1. Ag1 In1 S1 Te1 (Cc): r²SCAN+rVV10 heat capacity at constant volume (50 K) 45.2 J/(mol K), heat capacity at constant volume (100 K) 71.2 J/(mol K), heat capacity at constant volume (200 K) 89.6 J/(mol K), heat capacity at constant volume (298 K) 94.8 J/(mol K), heat capacity at constant volume (600 K) 98.4 J/(mol K), heat capacity at constant volume (1000 K) 99.2 J/(mol K)
2. manganese tetrafluoride (MnF₄) (P2₁/c): r²SCAN+U+rVV10 heat capacity at constant volume (50 K) 16.5 J/(mol K), heat capacity at constant volume (100 K) 42.0 J/(mol K), heat capacity at constant volume (200 K) 77.5 J/(mol K), heat capacity at constant volume (298 K) 96.0 J/(mol K), heat capacity at constant volume (600 K) 115.5 J/(mol K), heat capacity at constant volume (1000 K) 121.0 J/(mol K)
3. Ba2 Fe1 Lu1 O6 (Fm3̄m): r²SCAN+U heat capacity at constant volume (50 K) 39 J/(mol K), heat capacity at constant volume (100 K) 98 J/(mol K), heat capacity at constant volume (200 K) 172 J/(mol K), heat capacity at constant volume (298 K) 206 J/(mol K), heat capacity at constant volume (600 K) 237 J/(mol K), heat capacity at constant volume (1000 K) 245 J/(mol K)
4. B1 Mg1 (R3̄m): r²SCAN+rVV10 heat capacity at constant volume (50 K) 2.0 J/(mol K), heat capacity at constant volume (100 K) 11.2 J/(mol K), heat capacity at constant volume (200 K) 26.4 J/(mol K), heat capacity at constant volume (298 K) 35.2 J/(mol K), heat capacity at constant volume (600 K) 45.2 J/(mol K), heat capacity at constant volume (1000 K) 48.0 J/(mol K)